Computed values

formula	space group	method	result
MnPd6Cu	Fm-3m	r2SCAN	mean Bader charge (Mn) 0.99 e; mean Bader charge (Pd) -0.22 e; mean Bader charge (Cu) 0.32 e
Gd2Mo4O15	P-1	r2SCAN	electron density of states mass 8.2 m_e; effective density of conduction states at 300 K 5.8e+20 per cm³; distance to the next conduction band of its spin 0.27 eV; hole mass 18 m_e; hole density of states mass 9.1 m_e; effective density of valence states at 300 K 6.8e+20 per cm³
V3TeCl7	P3m1	r2SCAN+U+rVV10 shifted to the HSE06 gap	calculated onset above band gap 0.02 eV; onset of direct absorption at 10 per μm 2.24 eV; direct absorption at 589 nm 0.00 per μm; efficiency of an ideal solar cell 0.5 μm thick by direct absorption 14.7 %
TaCoIrCu	F-43m	r2SCAN	interband ε2 (3 eV) 21; interband ε2 (5 eV) 10